Calculated properties

1. BeAl2SiN4 [I-4], Co interstitial (Co_i): the study of a defect (r2SCAN, against HSE06's band edges) defect's formation energy in mid-gap, under the growth that favours it 5.22 eV, mid-gap cost of interstitial Co from its element 5.22 eV
2. Ga7BN8 [Cm], Tl on the Ga site (Tl_Ga): the study of a defect (r2SCAN, against HSE06's band edges) defect's formation energy in mid-gap, under the growth that favours it 3.53 eV